HSEsol gives HgCdOSe (Pca21) a calculated lowest direct bandgap of 0.26 eV, a density ρ of 8.15 g cm⁻³ and a signed distance to the hull of all other phases (positive above) of 122 meV/atom. hybrid DFT (HSE06) predicts that inverse spinel Mg2SnO4 (Imma) has a calculated lowest direct bandgap of 4.52 eV and a calculated SOC-corrected band gap of 4.52 eV. r2SCAN+rVV10 gives Cs2BeZrSe4 (Fddd, No. 70) a calculated lowest direct bandgap of 2.60 eV. hybrid DFT (HSE06) predicts that Ni3Mn(PO4)4 (Pm, No. 6) has a calculated lowest direct bandgap of 0.73 eV. hybrid DFT (HSE06) gives BaSeS3 (Pnma) a calculated lowest direct bandgap of 2.43 eV and a calculated SOC-corrected band gap of 2.30 eV. hybrid DFT (HSE06) gives PbLu2Se4 (Pnma) a calculated lowest direct bandgap of 2.60 eV, a calculated SOC-corrected band gap of 2.03 eV, a density ρ of 7.68 g cm⁻³ and a signed distance to the hull of all other phases (positive above) of 13 meV/atom. Experimentally, PbLu2Se4 (Pnma) has a density of 7.8206 g/cm³ (orthorhombic, calculated from X-ray cell). DFT (r2SCAN) predicts that fluoborite (Mg3(BO3)F3) has a calculated lowest direct bandgap of 6.44 eV. B3LYP predicts that orthorhombic Sb2Se3 (Pnma, No. 62) has a calculated lowest direct bandgap of 2.00 eV. As measured, it has a smallest direct gap of 1.17 eV (orthorhombic, 298 K). hybrid DFT (HSE06) gives Y2Ag2US6 (C2/m, No. 12) a calculated lowest direct bandgap of 2.51 eV. hybrid DFT (HSE06) predicts that C22H24N4O8 (P-1, No. 2) has a calculated lowest direct bandgap of 2.45 eV and a calculated SOC-corrected band gap of 2.45 eV. hybrid DFT (HSE06) gives NaAgMnTe2 (P3m1, No. 156) a calculated lowest direct bandgap of 1.78 eV and a calculated SOC-corrected band gap of 1.62 eV. hybrid DFT (HSE06) gives KTaI3Cl3 (R3m, No. 160) a calculated lowest direct bandgap of 1.95 eV, a calculated SOC-corrected band gap of 1.61 eV and a calculated direct gap Eg,dir with spin-orbit coupling included of 1.61 eV.